chalcopyrite silver gallium disulfide [I4̄2d, No. 122]
functional: PBEsol, with the gap widened to HSE06's
electronic dielectric constant with a scissor shift to the HSE06 band gap: 6.0
static relative permittivity εr with the bandgap opened to match HSE06: 9.2